First-principles data

Task: estimate the GAM result for P substituting for O (next to 1 Ni and 3 Ti) in NiTi2O5 (space group Cmcm) (1 in 30).
Answer: cell spin magnetic moment 11 Bohr magnetons and highest spin moment of any atom 1.512 Bohr magnetons